{"compound": "hexagonal Lu3NiGa2Mg3", "space_group": "P-62m", "method": "PET-OMat-S (machine-learned potential)", "cell volume V [Å³]": 187.2, "number of formula units Z": 1}
{"compound": "tetragonal NaNbO3", "space_group": "P4mm", "method": "DFT-r2SCAN", "cell volume V [Å³]": 62.31, "number of atoms in the cell": 5}
{"compound": "Ta15SnGeC14", "space_group": "P-3m1", "method": "DFT-r2SCAN", "cell volume V [Å³]": 750.2, "number of atoms in the cell": 62}
{"compound": "rhombohedral Ga5Al2As3Sb4", "space_group": "R3m", "method": "SevenNet-0 (machine-learned potential)", "cell volume V (hexagonal axes) [Å³]": 1145, "number of atoms in the cell": 42}
{"compound": "orthorhombic TaGa", "space_group": "Cmcm", "method": "HSE12", "cell volume V [Å³]": 129.4, "number of formula units Z": 4}
{"compound": "ZrGeSiO6", "space_group": "P2", "method": "DFT-r2SCAN", "cell volume V [Å³]": 163.8, "number of formula units Z": 1}
{"compound": "orthorhombic Sc2GaP", "space_group": "Cmcm", "method": "DFT-r2SCAN", "cell volume V (16 atoms) [Å³]": 311.5}
{"compound": "tetragonal Ga3AsSb2", "space_group": "I-4m2", "method": "MACE-MPA-0+D3(BJ) (machine-learned potential)", "cell volume V [Å³]": 320.2, "number of atoms in the cell": 12}